Simulation summary

We ran hybrid DFT (HSE06) on CaPdTe (space group P-6m2, No. 187) and found that its computed band gap with SOC is 0.00 eV. When Bi2InO4Br (space group P4/mmm, No. 123) is calculated with hybrid DFT (HSE06), the computed min. direct gap is 3.08 eV, the computed band gap with SOC is 2.25 eV and the computed SOC-corrected minimum direct gap is 2.83 eV. We ran DFT (r2SCAN) on Ag2AuNpO6 (space group C2/m) and found that its computed bandgap is 0.30 eV. When ScNi5 on an α-Ga2O3 (0001) substrate is calculated with r2SCAN with HSE06 band edges (remark: this method failed its lab check), the n-type Schottky barrier height is -0.30 eV and the p-type Schottky barrier height is 4.93 eV. When the point defect H_{i} in rock-salt MgSe (in the growth environment that most promotes this defect) is calculated with r2SCAN with HSE06 band edges, the formation energy at the VBM for charge state +1 is 0.68 eV and the formation energy at the VBM for charge state -1 is 5.23 eV. We ran r2SCAN+rVV10 on SiAsS (space group P-1) (at 600 K) and found that its lattice thermal conductivity κ_L of an individual 100 nm crystallite along the a axis is 2.5 W m-1 K-1, its κ_L along b in a single 100 nm grain is 5.9 W m-1 K-1 and its c-axis lattice thermal conductivity of a single 100 nm grain is 1.4 W m-1 K-1. When a nearest-neighbor N_{O}–Si_{Sc} pair in C-type Sc2O3 is calculated with PBE0, the (5+/4+) thermodynamic transition level above the valence band edge is 1.14 eV, the (4+/3+) thermodynamic transition level above the valence band edge is 1.86 eV, the (3+/2+) thermodynamic transition level above the valence band edge is 2.24 eV, the (2+/+) thermodynamic transition level above the valence band edge is 2.34 eV, the (+/0) thermodynamic transition level above the valence band edge is 2.51 eV and the (0/2-) thermodynamic transition level above the valence band edge is 5.61 eV. We ran DFT (r2SCAN) on TiAl2Si (space group I4/mmm, No. 139) and found that its shear modulus is 93 GPa and its Young's modulus is 224 GPa. When La3H3I2ClBr3 (space group Cm) is calculated with r2SCAN+D3(BJ), the orientationally averaged effective hole mass (harmonic average) is 2.191 m_e. When C2Cl4S2 (space group P2_1/c, No. 14) (at a pressure of 1.5 GPa) is calculated with rVV10, the mean atomic volume is 19.6 Å^3/atom. We ran hybrid DFT (HSE06) on Y2HfO5 (space group Pnma, No. 62) and found that its computed bandgap is 5.29 eV. When the Li2TiF6(001) surface (space group P4_2/mnm, No. 136) (LiF2 termination above TiF2, from the bulk band edges) is calculated with hybrid DFT (HSE06), the valence band maximum below the vacuum level is 9.92 eV.